{"formula": "C20H28Ag2N4O10S2", "sg": "P-1, no. 2", "xc": "r2SCAN+rVV10", "hole mass (at 22° from [1−10]) [m_e]": 1.7, "hole mass (at 17° from [110]) [m_e]": 4.4}